DFT results

HSE gives glassy Si0.5Ta0.28Al0.22O2.03 (remark: a learned potential made the glass) a theoretical gap with tail states of 4.891 eV.
HSE predicts that glassy SiLaTiOxNy (Si:La:Ti = 63:32:5, O:N = 65:35) (remark: a learned potential made the glass) has a theoretical gap with tail states of 3.896 eV.
HSE predicts that glassy Al0.75Si0.1Y0.1Sc0.05O1.55 (remark: a learned potential made the glass) has a theoretical gap with tail states of 5.323 eV.
HSE gives amorphous Si80Al14Ti6 oxynitride with 30% N (remark: a learned potential made the glass) a theoretical gap with tail states of 3.405 eV.